Computed values

compound & space group & theory & mass density ρ within the random phase approximation (RPA) [g cm⁻³] \\
\hline
beta-Zn2V2O7 & C2/m & derived from the RPA on the volume (on r²SCAN's orbitals) & 4.23 \\